Compound, Space group, Case, Functional, Remark, Result
InAlF4, I4/mcm, -, r2SCAN shifted to the HSE06 gap, -, onset of direct absorption at 1 per μm 4.05 eV; computed onset above band gap 0.32 eV; onset of direct absorption at 10 per μm 4.10 eV; direct absorption at 589 nm 0.00 per μm; efficiency of an ideal solar cell 0.5 μm thick by direct absorption 0.0 %
amorphous Zn80Si14Sn6 oxide, -, -, r2SCAN+rVV10, a learned potential made the glass, density 5.207 g/cm³; Young's modulus 95.766 GPa; mean coordination of the cations 4.252; mean bond length 1.943 Å; formation energy -1.860 eV/atom
AlCaNaF6, "P321, No. 150", -, r2SCAN, -, refractive indices for light polarised (across c) 1.383; refractive indices for light polarised (along c) 1.382
NbTlNa2S4, "Fmm2, No. 42", -, r2SCAN+rVV10 shifted to the HSE06 gap, -, refractive index at 589 nm (along a) 2.79; refractive index at 589 nm (along b) 2.72; refractive index at 589 nm (along c) 2.74
Mg2V2O7, P-1, -, PBEsol, -, computed band gap 2.7 eV
2H-vanadium disulfide, -, -, r2SCAN+rVV10, -, hole mass (in the ab plane) 0.72 m_e
BaTa2Nb2O6, P4/mmm, -, r2SCAN, -, shear modulus 131 GPa; Young's modulus 328 GPa; Poisson ratio 0.25; density 9.05 g/cm³; hydrostatic bulk modulus 214 GPa; universal anisotropy index 0.27
Ag2CeO3(100), "C2/m, No. 12", -, r2SCAN, -, surface ionization energy 5.2 eV
Re2CoO8, "P-3m1, No. 164", -, r2SCAN+U+rVV10, -, "sizes of spin moments (with spin-orbit coupling, Co) 2.62 μB; net spin moment (with spin-orbit coupling) 3.00 μB per formula unit"
Zn3CdCsAs3, "Pmm2, No. 25", "substitutional mercury on the zinc site (HgZn) (site 2 of 3), site fraction 1/12", LDA, doubtful: it includes the strain energy of another functional's geometry, substitution energy 0.7 eV
PuLaCl6, "P-6, No. 174", -, r2SCAN+rVV10, -, energy above hull 3 meV/atom; cohesive energy 4.67 eV/atom; density 4.83 g/cm³; formation energy with spin-orbit coupling -2.670 eV/atom
Mo4WSc, "C2/m, No. 12", -, WC, -, density of states within about 0.2 eV of the Fermi level 0.666 states/eV per atom
Bi4PtRhBa2, "Amm2, No. 38", -, r2SCAN+rVV10, -, resistivity times mean free path along worst axis 56.3 ×10⁻¹⁶ Ω m²
MnBi2Cs2S5, "Pnma, No. 62", -, r2SCAN+rVV10, -, electron mass (along c) 0.26 m_e; electron mass (along b) 0.73 m_e
C6H4Cl2N2NiO, "P2/c, No. 13", -, r2SCAN+rVV10, -, electron mass (along a) 1.9 m_e; electron mass (along b) 4.0 m_e; electron mass (normal to the ab plane) 4.8 m_e
Zn3Se2Te, Imm2, -, r2SCAN, -, lowest optical phonon at the zone centre (negative if imaginary) 61.14 cm⁻¹; mean electronic relative permittivity 6.944; long-wavelength refractive index (mean over directions) 2.635
ZnBa2Te2F2, "P-4m2, No. 115", -, HSE06, -, computed band gap 2.4 eV
C6H6In2F2O4, "P-1, No. 2", at p = 2 GPa, HSE06+D3, -, volume 10 Å³/atom
Bi2GeSe4, R3m, electrons, HSE06+SOC, -, highest power factor over relaxation time (300 K) 8.8 ×10¹⁰ W/(m K² s); highest power factor over relaxation time (600 K) 22 ×10¹⁰ W/(m K² s); highest power factor over relaxation time (900 K) 35 ×10¹⁰ W/(m K² s)
CdCu2SiTeS3, "Cm, No. 8", -, HSE06, -, computed least direct gap 1.84 eV; density 4.76 g/cm³; energy above competing phases 47 meV/atom
ULa6O12, "R-3, No. 148", +1% biaxial strain parallel to (0001), r2SCAN+SOC, doubtful, hole mass (harmonic mean over directions) 3.692 m_e
TlAgI2, I4/mcm, -, G0W0@r2SCAN (with r2SCAN's spin-orbit coupling added), -, computed least direct gap by G0W0 with spin-orbit coupling 2.38 eV; computed excess of the least direct gap over the band gap by G0W0 with spin-orbit coupling 0.00 eV
ScPtP, Pnma, holes, HSE06+SOC, -, Seebeck coefficient at 600 K (doping 1e+18 per cm³) -16 μV/K; Seebeck coefficient at 600 K (doping 1e+19 per cm³) -14 μV/K; Seebeck coefficient at 600 K (doping 1e+20 per cm³) -3 μV/K; Seebeck coefficient at 600 K (doping 1e+21 per cm³) 35 μV/K
Al8C3N4, "R-3m, No. 166", -, r2SCAN, without LO-TO splitting, highest zone-center phonon 864 cm-1
Ti3Pt, Pm-3n, "Ir substituting for Ti, 1 in 24", optB88-vdW, doubtful: it includes the strain energy of another functional's geometry, substitution energy -1.3 eV
CrNb3Ta4, "P4/mmm, No. 123", -, r2SCAN, -, formation energy 0.1 eV/atom
ZnHfBaAs3, "P21/m, No. 11", -, r2SCAN+rVV10, -, mean Bader basin volume (Ba) 27.3 Å³; mean Bader basin volume (Hf) 14.2 Å³; mean Bader basin volume (Zn) 14.4 Å³; mean Bader basin volume (As) 31.0 Å³
Sn2ZnAgBa, "I-4m2, No. 119", -, r2SCAN, -, plasma frequency 4.36 eV; rms Fermi velocity 7.76 ×10⁵ m/s; resistivity times mean free path 21.1 ×10⁻¹⁶ Ω m²; lowest plasma frequency 3.83 eV; highest plasma frequency 4.60 eV; resistivity times mean free path along best axis 19.7 ×10⁻¹⁶ Ω m²
ZnV5, "Cmmm, No. 65", -, r2SCAN, -, volume 13 Å³/atom
Cu2Mg2Ca3As4, "P-3m1, No. 164", lattice parameters set to Sr3Mg2Cu2As4 values, HISS, -, computed smallest direct gap 1.291 eV
Cu2YO4, "C2/c, No. 15", -, r2SCAN shifted to the HSE06 gap, -, refractive index at long wavelengths 2.60; electronic permittivity 6.76; refractive index at 589 nm 3.67; birefringence at long wavelengths 0.608; birefringence at 589 nm 0.892; onset of direct absorption at 1 per μm 1.88 eV
LaTa7O19 (lanthanum heptatantalate), "P-6c2, No. 188", p-type conduction, r2SCAN+SOC, "The holes are so heavy that they may hop rather than move in bands, which the calculation assumes", highest power factor over relaxation time (300 K) 5.9 ×10¹⁰ W/(m K² s); highest power factor over relaxation time (600 K) 10 ×10¹⁰ W/(m K² s); highest power factor over relaxation time (900 K) 15 ×10¹⁰ W/(m K² s)